Simulation summary

PBEsol run on Mo2RuCu [Fm-3m] finished: formation energy = 0.43 eV/atom
r2SCAN+rVV10 run on Fr1 O2 Pt1 Rb2 [Pnnm] finished: formation energy = -1.06 eV/atom
r2SCAN run on Hf2CBi [P63/mmc] finished: formation energy = -0.66 eV/atom
rev-vdW-DF2 run on Hf1 Pt4 Se7 Te3 [P3m1] finished: formation energy = -0.55 eV/atom
SevenNet-l3i5 (machine-learned potential) run on Cu3 S5 Se1 Zn3 [P1] finished: formation energy = -0.42 eV/atom
PBEsol run on O4 Si1 Sn1 [C2221] finished: formation energy = -2.08 eV/atom
r2SCAN+rVV10 run on Co4 Ti3 Zn1 [R-3m] finished: formation energy = -0.39 eV/atom
optB86b-vdW run on O1 S1 Sb1 [I4/mmm] (remark: doubtful: it includes the strain energy of another functional's geometry) finished: formation energy = -0.90 eV/atom
PET-OMat-S (machine-learned potential) run on S2 Se4 Sn1 Zr2 [P3m1] (remark: doubtful: it includes the strain energy of another functional's geometry) finished: formation energy = -1.07 eV/atom
r2SCAN run on As1 La4 Se3 [R-3m] finished: formation energy = -2.19 eV/atom
r2SCAN+rVV10 run on B2 Ba1 S4 [R-3c] finished: formation energy = -1.13 eV/atom
r2SCAN+rVV10 run on PrB6 [Pm-3m] finished: formation energy = -0.56 eV/atom